## CrW3Si8 (C222)
HSE06 hybrid DFT results
calculated bandgap energy: 0.00 eV

## TaSbO4 (Pnna)
r2SCAN meta-GGA results
ion-clamped dielectric constant (r²SCAN): 5.34